{"formula": "ordered In0.5Al0.5P", "sg": "P-4m2", "case": "bands: r2scan, direction: fastest, kelvin: 300, field: 100, length: 50", "xc": "Monte Carlo on r2SCAN's valleys", "μ_e along the field (Monte Carlo) [cm²/(V s)]": 340}
{"formula": "HfLi2N2", "sg": "P-3m1", "xc": "ensemble Monte Carlo (on r2SCAN's valleys corrected by HSE06)", "μ_e along the field (Monte Carlo) [cm²/(V s)]": 68, "average electron energy at 300 kV/cm [eV]": 0.059, "electron ⟨v⟩ over the first 50 nm travelled at F = 300 kV/cm [10⁷ cm/s]": 0.91, "v_drift (electrons, F = 300 kV/cm) [10⁷ cm/s]": 0.93}